{"compound": "B1 Se1", "space_group": "R-3m", "system": "at 600 kelvin", "method": "r2SCAN+rVV10", "force from third-order IFCs as % of that from second-order IFCs at classical thermal displacements": 17, "percentage contribution of four-phonon processes to the scattering of heat-carrying phonons": 11, "coherences' conductivity κC as a percentage of total lattice thermal conductivity": 0.00}
{"compound": "Ge0.875Zn0.125Se", "space_group": "Pnma", "system": "randomly mixed alloy", "method": "r2SCAN+rVV10", "formation energy per atom [eV atom⁻¹]": -0.2}
{"compound": "F8 Ge4 Mg1 O16 V8", "space_group": "P1", "method": "r2SCAN+U", "Ge–O nearest-neighbor distance [Å]": 1.70, "Mg–O nearest-neighbor distance [Å]": 1.90, "V–F nearest-neighbor distance [Å]": 1.91, "V–O nearest-neighbor distance [Å]": 1.91, "Mg–F nearest-neighbor distance [Å]": 1.95}
{"compound": "Ga5 P3 Sb2", "space_group": "R3m", "method": "PET-OMAD-S (machine-learned potential)", "softest optical mode frequency at q = 0 (negative if unstable) [cm^-1]": 37.23, "Tr(κL)/3 at room temperature [W/(m·K)]": 15.51, "lattice contribution to the thermal conductivity normal to the c axis at room temperature [W/(m·K)]": 18.03, "phonon thermal conductivity along the c-axis at room temperature [W/(m·K)]": 10.48, "direction-averaged lattice contribution to the thermal conductivity at room temperature with every element isotopically pure [W/(m·K)]": 15.85}
{"compound": "Ag6 Mg5 Sc1", "space_group": "Immm", "method": "r2SCAN", "Sc 3d contribution to N(EF) in states per eV per Sc atom": 1.44, "Ag 4d contribution to N(EF) in states per eV per Ag atom": 0.037}
{"compound": "Al2 Hf2 O7", "space_group": "C2/m", "method": "PBEsol", "formation energy per atom [eV atom⁻¹]": -3.1}
{"compound": "Mo1 O6 W1", "space_group": "P21/c", "method": "r2SCAN", "electron effective mass m* [m0]": 0.30}
{"compound": "F1 P1 Si1", "space_group": "R3m", "method": "r2SCAN+rVV10", "formation energy per atom [eV atom⁻¹]": -1.4}
{"compound": "Hg4STe3", "space_group": "R3m", "system": "Cd substituting for Hg (site 4 of 4), 1 in 16", "method": "WC", "remark": "doubtful: it includes the strain energy of another functional's geometry", "substitutional energy [eV]": -0.4}
{"compound": "O6 S1 Sb2", "space_group": "P21212", "method": "r2SCAN+rVV10", "layer height h from lowest to highest nucleus [Å]": 3.43, "center-to-center distance between adjacent layers in the bulk [Å]": 4.96, "shortest interlayer contact distance d_min [Å]": 2.93}
{"compound": "N6 Nb4 Y1", "space_group": "Cmcm", "method": "r2SCAN", "ρλ along the worst axis [×10⁻¹⁶ Ω m²]": 135}
{"compound": "As2O5", "space_group": "P41212", "system": "N on O's site, site 8b at 0.02 0.76 0.67", "method": "r2SCAN with HSE06 band edges", "number of unpaired spins in charge state +3": 0.00, "number of unpaired spins in charge state 0": 1, "number of unpaired spins in charge state -1": 0.00}
{"compound": "Ba1 Ir1 La2", "space_group": "R-3m", "method": "PBEsol", "remark": "without LO-TO splitting", "highest phonon wavenumber at q = 0 (without LO–TO splitting) [cm^-1]": 136}
{"compound": "tetragonal double perovskite Sr2ZnWO6", "method": "r2SCAN", "W–O nearest-neighbor distance [Å]": 1.92, "Zn–O nearest-neighbor distance [Å]": 2.08, "Sr–O nearest-neighbor distance [Å]": 2.59}
{"compound": "Al2 Fe9 Ga1", "space_group": "C2/m", "system": "atomic ordering with C2/m symmetry", "method": "r2SCAN", "near-Fermi-level density of states (DOS, window half-width ≈ 0.4 eV) [states/eV per atom]": 0.757, "electron spin polarization in an energy window around EF [%]": -52.56, "highest spin magnetic moment among all atomic sites [Bohr magnetons]": 2.504}
{"compound": "Al1 Ga1 Ge2 Sr1", "space_group": "I-4m2", "method": "PBEsol", "remark": "without LO-TO splitting", "highest phonon wavenumber at q = 0 (without LO–TO splitting) [cm^-1]": 263}
{"compound": "Ga1 I8 In2", "space_group": "C2/m", "method": "r2SCAN+rVV10", "In–I nearest-neighbor distance [Å]": 2.69, "Ga–I nearest-neighbor distance [Å]": 2.96}
{"compound": "Pd1 Se1", "space_group": "P42/mbc", "experiment": "Pd1 Se1 (B34, P42/m): band gap = 0.2 eV (polycrystal, thermal gap, n-type)", "method": "PBE", "theoretical band gap [eV]": 0.2}
{"compound": "B2 Li12 O16 P6", "space_group": "P21", "method": "HSE06", "theoretical minimum direct band gap [eV]": 2.60}
{"compound": "Ga1 Si1 Ti1", "space_group": "Cmcm", "system": "+2.4% equibiaxial strain in (001), other strain components zero", "method": "PBEsol", "softest optical mode frequency at q = 0 (negative if unstable) [cm^-1]": 96.85}
{"compound": "La2 Mn1 N1 Zn1", "space_group": "P4/mmm", "system": "neutral N vacancy (V_N), 30-atom supercell, elemental reference states", "method": "r2SCAN", "formation energy [eV]": 3.6}
{"compound": "Cu4 Hg2 S1 Se1 Sn2 Te6", "space_group": "Cm", "method": "r2SCAN", "V/N [Å³/atom]": 28}
{"compound": "Ac1 Gd3 O16 V4", "space_group": "C222", "method": "r2SCAN", "V/N [Å³/atom]": 14}
{"compound": "α-Mg2C3", "method": "rMS-RPBEl", "V/N [Å³/atom]": 13}
{"compound": "cubic perovskite BaSnO3", "experiment": "Debye temperature = 497 K (cubic, single crystal, calorimetric)", "method": "HSE06+D3", "Debye temp. [K]": 530}
{"compound": "Ni1 Sb3 Ti5", "space_group": "P63/mcm", "method": "r2SCAN", "hydrostatic bulk modulus [GPa]": 129}
{"compound": "Ge3 I5 La6", "space_group": "P-1", "system": "Cl substitutional on I (Cl_I) (site 2 of 3), sublattice concentration 1/10", "method": "PBEsol", "near-Fermi-level density of states (DOS, window half-width ≈ 0.4 eV) [states/eV per atom]": 0.271}
{"compound": "GaAlN2", "space_group": "P3m1", "system": "at 12 GPa", "method": "PBEsol", "electron effective mass m* [m0]": 0.26}
{"compound": "Al2 N3 Y1", "space_group": "Cmc21", "method": "r2SCAN", "hull distance [meV per atom]": 99, "crystal binding energy relative to isolated atoms [eV atom⁻¹]": 5.92, "mass per unit volume [g/cm^3]": 4.12}
{"compound": "Ga1 In1 O4 Zn1", "space_group": "P2/m", "system": "Ga vacancy neighboring a Li substitutional on Zn (V_Ga–Li_Zn), ordered arrangement of the alloy atoms", "method": "PBE0", "remark": "Li_Zn–v_Ga(-3) can rearrange into a lower defect; Li_Zn–v_Ga(-4) can rearrange into a lower defect; Li_Zn–v_Ga(-4) may not be converged; Li_Zn–v_Ga can rearrange into a lower defect", "transition level (−3/−4) above Ev [eV]": 2.82}
{"compound": "Ba2 Ca1 Ge4 Zn3", "space_group": "P-4m2", "method": "r2SCAN", "average net Bader charge per Ba atom [e]": 1.24, "average net Bader charge per Ca atom [e]": 1.30, "average net Bader charge per Zn atom [e]": 0.01, "average net Bader charge per Ge atom [e]": -0.95}
{"compound": "Mo2 O11 Sb2", "space_group": "R-3m", "system": "hole transport", "method": "HSE06 with spin–orbit coupling", "S at carrier concentration 1e+18 cm⁻³ and T = 900 K [uV/K]": 846, "S at carrier concentration 1e+19 cm⁻³ and T = 900 K [uV/K]": 648, "S at carrier concentration 1e+20 cm⁻³ and T = 900 K [uV/K]": 450, "S at carrier concentration 1e+21 cm⁻³ and T = 900 K [uV/K]": 251}